{"formula": "Tl2HgSr", "sg": "P4/mmm", "xc": "r2SCAN meta-GGA", "magnetic moment per formula unit [μB]": 0.00}
{"formula": "silicon(IV) iodide", "sg": "I-42m", "xc": "r2SCAN meta-GGA", "magnetic moment [μB/formula unit]": 0.00}
{"formula": "Eu2O2Se", "sg": "P-3m1", "xc": "SCAN+rVV10", "magnetic moment [μB/formula unit]": 12.00}
{"formula": "CoFe3", "sg": "Immm", "xc": "BEEF-vdW", "magnetic moment [μB/formula unit]": 9.42}
{"formula": "Rb3Sb3As4", "sg": "R3", "xc": "r2SCAN meta-GGA", "net magnetic moment [μB/formula unit]": 0.00}
{"formula": "elpasolite CeNaCs2Cl6", "xc": "r2SCAN meta-GGA", "total magnetic moment [μB per formula unit]": 1.0}
{"formula": "MnCr3Li4O8", "sg": "P-1", "xc": "r2SCAN meta-GGA", "remark": "another spin order may be lower", "net magnetic moment per f.u. [μ_B]": 0.99}
{"formula": "Hf2CN", "sg": "R-3m", "xc": "r2SCAN meta-GGA", "net moment per formula unit [μB]": 0.00}
{"formula": "Bi2NdLa", "sg": "R-3m", "xc": "DFT (PBE)", "remark": "another spin order may be lower", "magnetic moment [μB per formula unit]": 3.20}
{"formula": "GaZn4Na", "sg": "P-6m2", "xc": "r2SCAN+rVV10", "net magnetisation [μB per formula unit]": 0.00}
{"formula": "Mn4CrO10H5", "sg": "Cm", "xc": "r2SCAN+rVV10", "remark": "the magnetic order is undecided", "net magnetic moment [μB/formula unit]": 3.0}
{"formula": "Ni2PtCo2", "sg": "R3m", "xc": "DFT (PBEsol)", "remark": "another spin order may be lower", "magnetic moment [μB per formula unit]": 4.92}
{"formula": "YNbPd2Se5", "sg": "P3", "xc": "r2SCAN+rVV10", "total spin moment [μB/formula unit]": 0.00}
{"formula": "Sc2Ge2Te5", "sg": "P-3m1", "xc": "r2SCAN meta-GGA", "magnetic moment per formula unit [μB]": 0.00}
{"formula": "CoFeSb4", "sg": "C2/m", "xc": "DFT (PBE)", "net magnetisation [μB per formula unit]": 0.00}
{"formula": "PtRb2C2", "sg": "P-3m1", "xc": "r2SCAN meta-GGA", "magnetic moment [μB per formula unit]": 0.00}
{"formula": "IrZn2K3O6", "sg": "C2/m", "xc": "r2SCAN meta-GGA", "net magnetisation [μB per formula unit]": 0.00}
{"formula": "NpInAgS4", "sg": "Imma", "xc": "r2SCAN meta-GGA", "magnetic moment per formula unit [μB]": 0.00}
{"formula": "TaSnGdO6", "sg": "Pna2_1", "xc": "r2SCAN meta-GGA", "remark": "the magnetic order is undecided", "net moment [μB/formula unit]": 0.00}
{"formula": "NiMo4Cr", "sg": "P3m1", "xc": "BEEF-vdW", "remark": "another spin order may be lower", "magnetic moment [μB per formula unit]": 0.65}
{"formula": "LaSb3O9", "sg": "P2_1/m", "xc": "r2SCAN meta-GGA", "net magnetisation [μB per formula unit]": 0.00}
{"formula": "Sc2O(OH)2Br2·H2O", "sg": "P-1", "xc": "r2SCAN+rVV10", "net magnetic moment [μB per formula unit]": 0.00}
{"formula": "MnNa2Ge2Se6", "sg": "I4/mcm", "xc": "RPBE", "remark": "in its own antiferromagnetic order", "total magnetic moment [μB/formula unit]": 0.00}
{"formula": "Mn2IrB2", "sg": "Cmmm", "xc": "PBEsol+SOC", "remark": "other calculations of this phase find no net moment", "total magnetic moment per formula unit [μB]": 5.14}